Simulation summary

When ordered GeZr0.5Hf0.5O3 (space group Pmm2) is calculated with SevenNet-0 (machine-learned potential), the cell volume is 142.0 Å³, the number of atoms in the cell is 10 and the volume per atom is 14.20 Å³.
We ran r2SCAN+U on Cu7Mn11O24 (space group C2/m) and found that its cell volume (Z = 2) is 874.4 Å³ and its volume per atom is 10.41 Å³.